First-principles data

Task: estimate the PBEsol result for rocksalt strontium monoselenide ([001]–[110] shear strain: +6.75%).
Answer: shear modulus (Hill average) 29.01 GPa, Young's modulus (Hill average) 71.76 GPa, energy relative to the unstrained cell 9.060 meV/atom, shear stress 1.447 GPa and Poisson's ratio (Hill average) 0.237

Task: estimate the rev-vdW-DF2 result for ScSe in Fm-3m (on the lattice of LaSe).
Answer: density of states within about 0.2 eV of the Fermi level 1.152 states/eV per atom and mean Fermi velocity 3.850 10⁵ m/s

Q: What does r²SCAN give for AgCd in No. 221 (uniaxial [111] strain of +2.4%)?
A: The density of states within about 0.2 eV of the Fermi level is 0.242 states/eV per atom, the mean Fermi velocity is 15.97 10⁵ m/s, the Drude plasma energy (mean over directions) is 9.321 eV, the Drude plasma energy (in the basal plane) is 9.318 eV, the Drude plasma energy (along c) is 9.326 eV and the resistivity times mean free path, ρλ (mean over directions) is 9.020 10⁻¹⁶ Ω m².

Task: estimate the MS2 result for ordered InAs0.75Sb0.25 in No. 121.
Answer: calculated band gap 0.00 eV